NdP<sub>5</sub>(110) surface [P2<sub>1</sub>/m, #11], outermost layer half a layer of P, subsurface NdP, from the bulk band edges; DFT (r2SCAN) (remark: 4f levels left out); surface electron affinity (EA): 4.44 eV
RbAlF4 [P4/mbm], (100) surface, ending in F over RbAlF2, from the bulk band edges; DFT (r2SCAN); surface electron affinity (EA): 0.14 eV
Cd<sub>2</sub>SnSiAs<sub>4</sub>(001) surface [I-4, #82], outermost layer half a layer of As, subsurface CdSi, from the bulk band edges; r2SCAN+rVV10; surface electron affinity (EA): 4.80 eV
Cd3SSeTe [#186], (10-10) facet, 7.5 Å film; hybrid DFT (HSE06); surface electron affinity (EA): 3.94 eV
monoclinic Ca2 Ni1 O6 Ru1 [C2/m], (31-1)-oriented surface, half a layer of O termination above half a layer of O and O, from the bulk band edges; DFT (r2SCAN); surface electron affinity (EA): 5.71 eV
MgCd<sub>2</sub>S<sub>3</sub>(001) surface [Immm, #71], d<sub>slab</sub> = 11.3 Å; r2SCAN+rVV10; surface electron affinity (EA): 4.68 eV
strontium zinc tungstate (Sr<sub>2</sub>ZnWO<sub>6</sub>) [I4/m, #87], (101) face, outermost layer half a layer of Zn, subsurface O, from the bulk band edges; DFT (r2SCAN); surface electron affinity (EA): 1.76 eV
tetragonal LiErO<sub>2</sub>(103) surface, outermost layer Er, subsurface O, from the bulk band edges; DFT (r2SCAN) (remark: 4f levels left out); surface electron affinity (EA): -0.80 eV
NaSO2Br [P21/m], (010) surface, 5.5 Å film; hybrid DFT (HSE06); surface electron affinity (EA): 4.33 eV
Ba2Al2S5 [C2/c], (100) surface, ending in S over S and Ba, from the bulk band edges; r2SCAN+rVV10; surface electron affinity (EA): 2.57 eV
Ca2HfO4 [Pbam], (111) surface, ending in 2 O over CaO, from the bulk band edges; hybrid DFT (HSE06); surface electron affinity (EA): 0.46 eV
Ba<sub>2</sub>NF(0001) surface [R-3m, #166], outermost layer half a layer of F, subsurface Ba, from the bulk band edges; DFT (r2SCAN); surface electron affinity (EA): 1.71 eV
cubic perovskite barium tin oxide(100) surface, outermost layer SnO<sub>2</sub>, subsurface BaO, from the bulk band edges; DFT (r2SCAN); surface electron affinity (EA): 4.44 eV; vs expt.: BaSnO3 (Pm-3m): surface electron affinity = 3.91 eV
Ba<sub>8</sub>HfTi<sub>7</sub>O<sub>24</sub>(110) surface [I4mm, #107], outermost layer half a layer of O, subsurface Ba<sub>4</sub>HfTi<sub>3</sub>O<sub>4</sub>, from the bulk band edges; DFT (r2SCAN); surface electron affinity (EA): 4.02 eV
magnesium sulphide (MgS) [R3m, #160], (11-20) face, outermost layer MgS, subsurface MgS, from the bulk band edges; hybrid DFT (HSE06); surface electron affinity (EA): 2.68 eV
W<sub>2</sub>SeS<sub>3</sub>(0001) surface [P-6m2, #187], outermost layer S, subsurface W, S, S, W, S and Se, from the bulk band edges; hybrid DFT (HSE06); surface electron affinity (EA): 3.99 eV
In<sub>4</sub>Sn<sub>3</sub>O<sub>12</sub>(01-1) surface [P1, #1], outermost layer 2 O, subsurface O, 2 O and InO, from the bulk band edges; hybrid DFT (HSE06); surface electron affinity (EA): 5.35 eV
MnAl<sub>2</sub>Se<sub>2</sub>S<sub>2</sub>(010) surface [C2, #5], outermost layer half a layer of Al, subsurface 2 S, from the bulk band edges; hybrid DFT (HSE06); surface electron affinity (EA): 4.40 eV
Mo<sub>2</sub>SSe<sub>2</sub>Te, two-dimensional crystal; hybrid DFT (HSE06) (remark: doubtful); electron affinity (EA): 4.00 eV
benitoite-type BaSi<sub>4</sub>O<sub>9</sub>(11-22) surface, outermost layer O, subsurface 2 O, SiO, O, O and Si, from the bulk band edges; hybrid DFT (HSE06); surface electron affinity (EA): 2.33 eV
ZnMnSi<sub>2</sub>O<sub>6</sub>(100) surface [C2/c, #15], outermost layer O, subsurface O, Si, half a layer of O and ZnMn, from the bulk band edges; hybrid DFT (HSE06); surface electron affinity (EA): 3.92 eV
Pb<sub>2</sub>CdO<sub>2</sub>Cl<sub>2</sub>(20-3) surface [C2/m, #12], outermost layer Cl, subsurface O, from the bulk band edges; r2SCAN+rVV10; surface electron affinity (EA): 3.67 eV
Sr<sub>5</sub>Mo<sub>2</sub>N<sub>7</sub>(010) surface [P-1, #2], outermost layer Sr, subsurface N and N, from the bulk band edges; hybrid DFT (HSE06); surface electron affinity (EA): 0.08 eV
Sr<sub>2</sub>ZnO<sub>3</sub>(100) surface [Pnma, #62], outermost layer O, subsurface Sr, from the bulk band edges; DFT (r2SCAN); surface electron affinity (EA): 1.68 eV